Simulation summary

Q: What does r2SCAN give for nickel hopping between interstitial positions in gallium(III) nitride (q = +2, unpaired electrons: 2)?
A: The migration energy for two-dimensional diffusion in the (0 0 1) plane is 1.50 eV and the migration barrier ΔE$_{m}$ in all three dimensions (upper limit) is 1.55 eV.